r²SCAN+rVV10 predicts that K2MgGeI6 in R3 has a ΔE_f of -1.08 eV/atom. GGA-PBE predicts that TmScPt6B2 in P4mm, tetragonal has a rigidity modulus of 47.4 GPa and a Young's modulus of 131 GPa.